In0.52Sn0.28Zn0.2O1.54 glass; r2SCAN+rVV10 (remark: a learned potential made the glass; this method failed its lab check; its conductivities tend to be low); Allen-Feldman thermal conductivity (600 K): 0.882 W/(m K)